Simulation summary

a HfN(100) contact to 1L-ZrNCl was studied in r2SCAN+rVV10 with HSE06 band edges (remark: this method failed a lab check: a barrier's change between two contacts, against spectra), where its Schottky barrier Φn equals -0.229 eV and its Schottky barrier Φp equals 3.11 eV.

YCo5(10-10) (P6/mmm) on Ag2BaGeS4(110) (I-42m) was studied in r2SCAN+rVV10 with HSE06 band edges (remark: this method failed a lab check: a barrier's change between two metals on one substrate), where its Schottky barrier Φn equals 0.200 eV and its Schottky barrier Φp equals 1.43 eV.

Fm-3m LaBi(100) on Fm-3m LuN(100), fit 2 was studied in r2SCAN+rVV10 with HSE06 band edges (remark: this method failed a lab check: a barrier's change between two metals on one substrate), where its Schottky barrier Φn equals 0.228 eV and its Schottky barrier Φp equals 0.836 eV.

La2Ni3 in contact with Ga2AsP(001) was studied in r2SCAN with HSE06 band edges (remark: this method failed its lab check), where its Schottky barrier Φn equals 0.80 eV and its Schottky barrier Φp equals 1.01 eV.

Within r2SCAN+rVV10 with HSE06 band edges, Au(111) on top of Ta3N5(011) is found to have a Schottky barrier Φn of 0.29 eV.

Within r2SCAN+rVV10 with HSE06 band edges, Zn(0001) on NaCl(001) (rock salt structure) is found to have a Schottky barrier Φn of 2.97 eV.

Within r2SCAN with HSE06 band edges, NbC in contact with GaP(100) (remark: this method failed a lab check: a barrier's change between two contacts on one III–V crystal; this method failed a lab check: a barrier's change between two nitrides or other such compounds on Si or Ge) is found to have a Schottky barrier Φn of 1.05 eV and a Schottky barrier Φp of 1.18 eV.

PtPb4 in contact with Si(110) was studied in r2SCAN with HSE06 band edges (remark: this method failed its lab check), where its Schottky barrier Φn equals 0.66 eV and its Schottky barrier Φp equals 0.45 eV.

Cr3Ga on CdSe(000-1) was studied in r2SCAN with HSE06 band edges (remark: this method failed its lab check), where its Schottky barrier Φn equals -0.12 eV and its Schottky barrier Φp equals 1.54 eV.

Yb3Ge5 in contact with O-terminated diamond(111) was studied in r2SCAN with HSE06 band edges (remark: this method failed its lab check), where its Schottky barrier Φn equals 4.15 eV and its Schottky barrier Φp equals 1.15 eV.

Ni5Ga3 in contact with β-Ga2O3(001) was studied in r2SCAN with HSE06 band edges (remark: this method failed its lab check), where its Schottky barrier Φn equals 0.92 eV and its Schottky barrier Φp equals 3.27 eV.

Within r2SCAN+rVV10 with HSE06 band edges, Cmcm NbB(010) on P-1 HfZrO4(001) [baddeleyite (001)] (remark: this method failed a lab check: a barrier's change between two metals on one substrate) is found to have a Schottky barrier Φn of 1.40 eV and a Schottky barrier Φp of 3.96 eV.

Within r2SCAN with HSE06 band edges, VPd2 in contact with 6H-SiC(0001) (remark: this method failed its lab check) is found to have a Schottky barrier Φn of 1.12 eV and a Schottky barrier Φp of 1.79 eV.

TaN(10-10) (P-62m) on BeTe(110) (F-43m) was studied in r2SCAN+rVV10 with HSE06 band edges (remark: this method failed a lab check: a barrier's change between two metals on one substrate), where its Schottky barrier Φn equals 2.02 eV and its Schottky barrier Φp equals 0.363 eV.

Within r2SCAN with HSE06 band edges, Zr3Au on 3C-SiC(110) (remark: this method failed its lab check) is found to have a Schottky barrier Φn of 0.30 eV and a Schottky barrier Φp of 1.92 eV.

Within r2SCAN+rVV10 with HSE06 band edges, Nb3B2(100) (P4/mbm) on GaSb(110) (F-43m) (remark: this method failed a lab check: a barrier's change between two metals on one substrate) is found to have a Schottky barrier Φn of 0.31 eV and a Schottky barrier Φp of 0.30 eV.

Within r2SCAN+rVV10 with HSE06 band edges, Hf3Si2(111) (P4/mbm) on AgLaOS(103) (P4/nmm) (remark: this method failed a lab check: a barrier's change between two metals on one substrate) is found to have a Schottky barrier Φn of 0.59 eV and a Schottky barrier Φp of 1.80 eV.

Within r2SCAN with HSE06 band edges, ZrIr2 in contact with α-Ga2O3(11-20) (remark: this method failed its lab check) is found to have a Schottky barrier Φn of 0.61 eV and a Schottky barrier Φp of 4.01 eV.

VAu2 in contact with InGaP2(001) was studied in r2SCAN with HSE06 band edges (remark: this method failed its lab check), where its Schottky barrier Φn equals 0.98 eV and its Schottky barrier Φp equals 0.75 eV.

Sm(0001) (P63/mmc) on GaN(10-10) (P63mc), fit 3 was studied in r2SCAN+rVV10 with HSE06 band edges (remark: this method failed a lab check: a barrier's change between two metals on one substrate; 4f levels left out), where its Schottky barrier Φn equals 0.661 eV and its Schottky barrier Φp equals 2.54 eV.

LaCu2(10-10) (P6/mmm) on BPO4(100) (I-4) was studied in r2SCAN+rVV10 with HSE06 band edges (remark: this method failed a lab check: a barrier's change between two metals on one substrate), where its Schottky barrier Φn equals 4.15 eV and its Schottky barrier Φp equals 5.48 eV.

a-Si0.8Zn0.2O1.8 in contact with 4H-SiC was studied in r2SCAN with hybrid band edges (remark: a learned potential made the glass; this method failed a lab check: barrier for electrons), where its conduction band offset Ec(Si0.8Zn0.2O1.8) − Ec(4H-SiC) equals 2.12 eV.

Zr2Si in contact with Si(110), with S segregated at the interface was studied in r2SCAN with HSE06 band edges (remark: this method failed its lab check), where its Schottky barrier Φn equals 0.34 eV and its Schottky barrier Φp equals 0.78 eV.

Within r2SCAN+rVV10 with HSE06 band edges, Co(0001) on top of MoO3(100) is found to have a Schottky barrier Φn of 0.37 eV.